Within DFT-r2SCAN, intermetallic Rh₂TaAl [I4/mmm, no. 139] is found to have a convex hull distance ΔE_hull of 40 meV atom⁻¹, a cohesive energy of 6.43 eV/atom, a total DOS at the Fermi energy of 0.33 per eV per atom, a bare Sommerfeld coefficient of 3.16 mJ/(mol K²), a D_calc of 11.66 g/cm³ and a SOC-corrected formation energy of -0.826 eV/atom.
Within DFT-r2SCAN, the manganese cobalt gallium germanide Mn₂Co₄GaGe [R3̄m, no. 166] is found to have a convex hull distance ΔE_hull of 0.0 meV atom⁻¹, a cohesive energy of 4.27 eV/atom, a total DOS at the Fermi energy of 0.44 per eV per atom, a bare Sommerfeld coefficient of 8.32 mJ/(mol K²) and a D_calc of 8.85 g/cm³.
the molybdenum manganese iron boride Mo₂MnFe₅B₂ [P4/mbm, no. 127] was studied in DFT-r2SCAN, where its convex hull distance ΔE_hull equals 224 meV atom⁻¹, its cohesive energy equals 5.05 eV/atom, its total DOS at the Fermi energy equals 0.73 per eV per atom, its bare Sommerfeld coefficient equals 17.2 mJ/(mol K²) and its D_calc equals 8.40 g/cm³.
intermetallic CaMg₂In [Pmmn, no. 59] was studied in DFT-r2SCAN, where its convex hull distance ΔE_hull equals 29 meV atom⁻¹, its cohesive energy equals 2.26 eV/atom, its total DOS at the Fermi energy equals 0.35 per eV per atom, its bare Sommerfeld coefficient equals 3.32 mJ/(mol K²) and its D_calc equals 3.19 g/cm³.